Computed values

- Al₂SnAs₂ (aluminum tin arsenide) (#109): r2SCAN+rVV10 theoretical density 4.23 g/cc, energy above the convex hull of competing phases 193 meV per atom, cohesive energy of the solid 3.71 eV atom⁻¹, electronic DOS g(EF) 0.02 per eV per atom
- PrVO3 (Pnma): r2SCAN+U theoretical density 6.61 g/cc, energy above the convex hull of competing phases -116 meV per atom; vs experimental value: density = 6.759 g/cm³ (perovskite, from unit-cell volume)